At the r2SCAN+U level, calcite-type MgCO₃ shows a shear modulus of 72 GPa and a Young's modulus of 179 GPa. Experiment gives it a shear modulus of 67.93 GPa (calcite type, 298 K, Hill average from measured single-crystal stiffnesses, ultrasonic pulse) and a Young's modulus of 169.7 GPa (magnesite).